First-principles data

With r²SCAN+U, we obtain for FeMg2O6Re (R3) a magnetic moment of 0.3 μB per atom. With DFT (r2SCAN), we obtain for CoGaPt6 (P4/mmm) a magnetic moment of 0.0 μB per atom. With DFT (r2SCAN), we obtain for NbPt3Si (P-4m2) a magnetic moment of 0.0 μB per atom. Calculations on Co5MgTi4 (P4/mmm) with DFT (r2SCAN) yield a magnetic moment of 0.3 μB per atom. With HSE06+D3, we obtain for In2Te (P-3m1) a magnetic moment of 0.0 μB per atom. With DFT (r2SCAN), we obtain for Cu3Nb2O8 (P-1) a magnetic moment of 0.0 μB per atom. Calculations on iron(III) selenite (P63/m) with vdW-DF3-opt2 (remark: in its own antiferromagnetic order) yield a magnetic moment of 0.0 μB per atom. Calculations on Cr2Cd2C (P-3m1) with DFT (r2SCAN) yield a magnetic moment of 0.0 μB per atom. Calculations on Ge2Sn6Ta5Ti4Zn4 (P4/mbm) with DFT (r2SCAN) (remark: the magnetic order is undecided) yield a magnetic moment of 0.0 μB per atom. Calculations on CuFr2I6Mo (Fm-3m) (at p = 0.5 GPa) with PBEsol+SOC (remark: not the ground state) yield a magnetic moment of 0.3 μB per atom. With r²SCAN+U, we obtain for Fe2Mn3O8 (C2/m) a magnetic moment of 0.1 μB per atom. With DFT (r2SCAN), we obtain for CoGePr (P4/nmm) (remark: 4f moments left out) a magnetic moment of 0.0 μB per atom.